Simulation summary

In2LaLiCl6 in C2/m | r²SCAN+rVV10 | magnitude of C_Q(La): 32.9 MHz | highest-frequency La NQR line: 6.52 MHz | EFG tensor eigenvalue V_zz for In: -1.92 ×10²¹ V/m² | quadrupole asymmetry parameter for indium: 0.79 | magnitude of C_Q(In): 35.8 MHz | highest-frequency In NQR line: 5.66 MHz
P-62m SrAs(10-10) covered by Fm-3m Co(110) | r²SCAN+rVV10 (remark: this method failed a lab check: work of separation) | work of separation W_sep: 2.22 J/m2
(1 0 -2)-oriented AlRbI3 surface in P2_1/c | r²SCAN+rVV10 | surface formation energy: 0.1 J/m2
BiCu2Ca2Sb in P-4m2, 1 + 1 superlattice | HSE | theoretical bandgap energy: 0.2 eV
(0 1 0)-oriented TmP5 surface in P2_1/m, terminated by half a plane of TmP, with P beneath, from the bulk band edges | r²SCAN (remark: 4f levels left out) | surface ionization energy: 4.9 eV
Pd3Ca2Sb4 in I4/mmm | r²SCAN | free-carrier plasma frequency: 3.78 eV | rms band velocity at the Fermi level: 5.32 ×10⁵ m/s | product of resistivity and mean free path: 20.2 ×10⁻¹⁶ Ω m² | plasma frequency along the direction where it is lowest: 1.67 eV | largest principal value of ω_p: 4.47 eV | ρ × λ (best axis): 14.7 ×10⁻¹⁶ Ω m²
Al12MgY4 in Im-3m | r²SCAN | free-carrier plasma frequency: 3.64 eV | rms band velocity at the Fermi level: 4.92 ×10⁵ m/s | product of resistivity and mean free path: 20.5 ×10⁻¹⁶ Ω m²
AlGaSb2 in R3m | r²SCAN | slope of the VB edge energy vs. temperature at T = 300 K in a fixed cell: 0.15 meV/K | zero-point renormalization of the valence band maximum at fixed lattice parameters: 19 meV | VBM renormalization at 300 K without thermal expansion: 53 meV